Computed values

## ordered CaCuSb0.5As0.5 [P-6m2, hexagonal]
r²SCAN results
mass per unit volume: 5.164 g/cm³
average nearest-neighbour interatomic distance: 2.708 angstrom
cell length a: 4.305 angstrom
lattice parameter c: 8.093 angstrom
Sb-site bond length averaged over the 3 nearest neighbours: 2.485 angstrom

## In2Ga4Sn3 [C2/m]
r²SCAN results
mass per unit volume: 6.73 g/cm³

## Cs2W6Br3Cl11 [R3]
r²SCAN results
mass per unit volume: 4.91 g/cm³
energy above the convex hull of competing phases: 21 meV atom⁻¹
cohesion energy: 4.18 eV atom⁻¹

## Al2CoMn [P4/mmm, tetragonal]
GGA-PBEsol results
mass per unit volume: 5.918 g/cm³
average nearest-neighbour interatomic distance: 2.482 angstrom
cell length a: 4.076 angstrom
lattice parameter c: 2.835 angstrom
Mn-site bond length averaged over the 8 nearest neighbours: 2.482 angstrom

## CoMn [Cmme, orthorhombic]
r²SCAN results
mass per unit volume: 7.73 g/cm³

## B6VW2 [R-3m, rhombohedral]
r2SCAN+rVV10 results
mass per unit volume: 10.33 g/cm³
energy above the convex hull of competing phases: 13 meV atom⁻¹
cohesion energy: 7.11 eV atom⁻¹
N(EF): 0.32 per eV per atom

## FeMn4S5 [P4/nmm, tetragonal]
r²SCAN results
mass per unit volume: 4.17 g/cm³
energy above the convex hull of competing phases: 62 meV atom⁻¹
cohesion energy: 4.18 eV atom⁻¹
N(EF): 0.21 per eV per atom

## Ca2TaTe4 [Cm, monoclinic]
r²SCAN results
mass per unit volume: 5.72 g/cm³
energy above the convex hull of competing phases: 60 meV atom⁻¹
cohesion energy: 4.25 eV atom⁻¹
N(EF): 0.20 per eV per atom

## Ca2MoNiO6 [P21/c, monoclinic]
r²SCAN results
mass per unit volume: 4.85 g/cm³
energy above the convex hull of competing phases: 7 meV atom⁻¹
cohesion energy: 5.67 eV atom⁻¹

## HfBi4 [P4/mcc]
r2SCAN+rVV10 results
mass per unit volume: 11.1 g/cm³

## Hf2Se [P63/mmc]
r²SCAN results
mass per unit volume: 11.56 g/cm³
energy above the convex hull of competing phases: -43 meV atom⁻¹
cohesion energy: 6.02 eV atom⁻¹
N(EF): 0.35 per eV per atom

## AlPt4Sn3Y2 [P-4m2, tetragonal]
r²SCAN results
mass per unit volume: 10.7 g/cm³

## CoTa [C2, monoclinic]
r²SCAN results
mass per unit volume: 14.15 g/cm³
energy above the convex hull of competing phases: 118 meV atom⁻¹
cohesion energy: 6.43 eV atom⁻¹

## BaCd2P2 [P-3m1, trigonal]
r2SCAN+rVV10 results
mass per unit volume: 5.56 g/cm³
energy above the convex hull of competing phases: -85 meV atom⁻¹
cohesion energy: 3.15 eV atom⁻¹

## amorphous Co65Cr23Hf12
r²SCAN results
remark: a learned potential made the glass
dens.: 9.40 g/cm³

## ClCsGeO6 [P312, trigonal]
r²SCAN results
remark: doubtful: two programs disagree under PBEsol
mass per unit volume: 4.211 g/cm³
Cl-site bond length averaged over the 6 nearest neighbours: 1.691 angstrom